Simulation summary

Within r²SCAN, Bi₃IrO₇ (P-1) is found to have a largest spin moment within a sphere of 0.60 μB.
YNbO4 (P2/c) was studied in PBEsol, where its transverse speed of sound in a polycrystal equals 3.505 km/s and its elastic Debye temperature equals 509.6 K.